Formula	Functional	Remark	Result
amorphous Ge32Se39Te29	r2SCAN+rVV10	a learned potential made the glass; this method failed its lab check; its conductivities tend to be low	Allen-Feldman thermal conductivity (100 K) 0.125 W/(m K); Allen-Feldman thermal conductivity (150 K) 0.131 W/(m K); Allen-Feldman thermal conductivity (200 K) 0.134 W/(m K); Allen-Feldman thermal conductivity (250 K) 0.135 W/(m K); Allen-Feldman thermal conductivity (400 K) 0.137 W/(m K); Allen-Feldman thermal conductivity (500 K) 0.137 W/(m K)
glassy Ge31Sb23As8Te38	r2SCAN+rVV10	a learned potential made the glass; this method failed its lab check; its conductivities tend to be low	Allen-Feldman thermal conductivity (100 K) 0.148 W/(m K); Allen-Feldman thermal conductivity (150 K) 0.155 W/(m K); Allen-Feldman thermal conductivity (200 K) 0.157 W/(m K); Allen-Feldman thermal conductivity (250 K) 0.158 W/(m K); Allen-Feldman thermal conductivity (400 K) 0.160 W/(m K); Allen-Feldman thermal conductivity (500 K) 0.160 W/(m K)
glassy Ge26Si7Te67	r2SCAN+rVV10	a learned potential made the glass; this method failed its lab check; its conductivities tend to be low	Allen-Feldman thermal conductivity (100 K) 0.122 W/(m K); Allen-Feldman thermal conductivity (150 K) 0.126 W/(m K); Allen-Feldman thermal conductivity (200 K) 0.128 W/(m K); Allen-Feldman thermal conductivity (250 K) 0.129 W/(m K); Allen-Feldman thermal conductivity (400 K) 0.129 W/(m K); Allen-Feldman thermal conductivity (500 K) 0.130 W/(m K)
glassy Ga23Se70Te7	r2SCAN+rVV10	a learned potential made the glass; this method failed its lab check; its conductivities tend to be low	Allen-Feldman thermal conductivity (600 K) 0.157 W/(m K)
glassy Ge33Se37S30	r2SCAN+rVV10	a learned potential made the glass; this method failed its lab check; its conductivities tend to be low	Allen-Feldman thermal conductivity (100 K) 0.140 W/(m K); Allen-Feldman thermal conductivity (150 K) 0.153 W/(m K); Allen-Feldman thermal conductivity (200 K) 0.159 W/(m K); Allen-Feldman thermal conductivity (250 K) 0.163 W/(m K); Allen-Feldman thermal conductivity (400 K) 0.167 W/(m K); Allen-Feldman thermal conductivity (500 K) 0.168 W/(m K)
glassy 87SiO2-7.3Al2O3-5.6La2O3 (mol%)	r2SCAN+rVV10	a learned potential made the glass; the cells have voids; this method failed its lab check; its conductivities tend to be low	Allen-Feldman thermal conductivity (100 K) 0.398 W/(m K); Allen-Feldman thermal conductivity (150 K) 0.557 W/(m K); Allen-Feldman thermal conductivity (200 K) 0.671 W/(m K); Allen-Feldman thermal conductivity (250 K) 0.753 W/(m K); Allen-Feldman thermal conductivity (400 K) 0.902 W/(m K); Allen-Feldman thermal conductivity (500 K) 0.956 W/(m K)
glassy In7Se69Te24	r2SCAN+rVV10	a learned potential made the glass; this method failed its lab check; its conductivities tend to be low	Allen-Feldman thermal conductivity (100 K) 0.128 W/(m K); Allen-Feldman thermal conductivity (150 K) 0.134 W/(m K); Allen-Feldman thermal conductivity (200 K) 0.136 W/(m K); Allen-Feldman thermal conductivity (250 K) 0.137 W/(m K); Allen-Feldman thermal conductivity (400 K) 0.138 W/(m K); Allen-Feldman thermal conductivity (500 K) 0.138 W/(m K)
glassy Ge42S35Se23	r2SCAN+rVV10	a learned potential made the glass; this method failed its lab check; its conductivities tend to be low	Allen-Feldman thermal conductivity (600 K) 0.204 W/(m K)
amorphous Hf81Si10Zr9 oxide	r2SCAN+rVV10	a learned potential made the glass; this method failed its lab check; its conductivities tend to be low	Allen-Feldman thermal conductivity (100 K) 0.400 W/(m K); Allen-Feldman thermal conductivity (150 K) 0.556 W/(m K); Allen-Feldman thermal conductivity (200 K) 0.674 W/(m K); Allen-Feldman thermal conductivity (250 K) 0.762 W/(m K); Allen-Feldman thermal conductivity (400 K) 0.903 W/(m K); Allen-Feldman thermal conductivity (500 K) 0.948 W/(m K)
amorphous Sb12Ge7Se81	r2SCAN+rVV10	a learned potential made the glass; this method failed its lab check; its conductivities tend to be low	Allen-Feldman thermal conductivity (600 K) 0.134 W/(m K)
glassy 37In2O3-41.1SnO2-21.9ZnO (mol%)	r2SCAN+rVV10	a learned potential made the glass; this method failed its lab check; its conductivities tend to be low	Allen-Feldman thermal conductivity (600 K) 0.903 W/(m K)
amorphous Zn62In17Ge15Ga6 oxide	r2SCAN+rVV10	a learned potential made the glass; this method failed its lab check; its conductivities tend to be low	Allen-Feldman thermal conductivity (600 K) 0.823 W/(m K)
glassy 73TiO2-27HfO2 (mol%)	r2SCAN+rVV10	a learned potential made the glass; this method failed its lab check; its conductivities tend to be low	Allen-Feldman thermal conductivity (600 K) 1.22 W/(m K)
amorphous Si17Te70Se13	r2SCAN+rVV10	a learned potential made the glass; this method failed its lab check; its conductivities tend to be low	Allen-Feldman thermal conductivity (100 K) 0.112 W/(m K); Allen-Feldman thermal conductivity (150 K) 0.116 W/(m K); Allen-Feldman thermal conductivity (200 K) 0.117 W/(m K); Allen-Feldman thermal conductivity (250 K) 0.118 W/(m K); Allen-Feldman thermal conductivity (400 K) 0.119 W/(m K); Allen-Feldman thermal conductivity (500 K) 0.119 W/(m K)
glassy 54.4ZnO-18.3In2O3-27.2ZrO2 (mol%)	r2SCAN+rVV10	a learned potential made the glass; this method failed its lab check; its conductivities tend to be low	Allen-Feldman thermal conductivity (600 K) 0.983 W/(m K)
amorphous In50Si30W20 oxide	r2SCAN+rVV10	a learned potential made the glass; this method failed its lab check; its conductivities tend to be low	Allen-Feldman thermal conductivity (600 K) 0.654 W/(m K)